Within PET-OMAD-S (machine-learned potential), Ti3Cd in P63/mmc is found to have a volume of the unit cell (Z = 2) of 137.6 Å³.
Within r²SCAN+rVV10, AlGe2Si2As in P3m1, trigonal is found to have a unit cell volume (6 atoms) of 130.5 Å³.
Within r²SCAN+rVV10, Sc2CO in R-3m, rhombohedral is found to have a cell volume V (hexagonal axes) of 142.6 Å³ and a number of atoms in the cell of 12.
LuNiGe2 in Immm, orthorhombic was studied in r²SCAN, where its unit cell volume (Z = 8) equals 539.5 Å³ and its volume per atom equals 16.86 Å³.
LaPdSb2 in P4/nmm, tetragonal was studied in PBEsol+D3(BJ), where its volume of the conventional unit cell equals 188.7 Å³ and its number of formula units Z equals 2.
Within MACE-MPA-0 (machine-learned potential), ordered Ta0.5Nb0.5C in P-6m2, hexagonal is found to have a cell volume (4 atoms) of 52.24 Å³.
Within PBEsol, FePt4PdSb in P4/mmm, tetragonal is found to have a unit cell volume of 113.9 Å³ and a number of atoms in the cell of 7.
Within r²SCAN, SrInRuO5 in C2/c is found to have a unit-cell volume of 939.5 Å³, a number of atoms in the cell of 64 and a volume per atom of 14.68 Å³.
Within LDA, AgGa2 in P4/mmm, tetragonal is found to have a cell volume (Z = 1) of 51.24 Å³.
Within PBEsol, HfZr3 in P6_3/mmc, hexagonal is found to have a unit cell volume of 177.6 Å³ and a number of formula units Z of 2.
Mg3S2Te in P-3m1, trigonal was studied in r²SCAN, where its cell volume V equals 243.4 Å³ and its number of formula units Z equals 2.
Within HSE06, Hf3TiCr2Si4 in Amm2, orthorhombic is found to have a unit cell volume of 308.6 Å³, a number of formula units Z of 2 and a volume per atom of 15.43 Å³.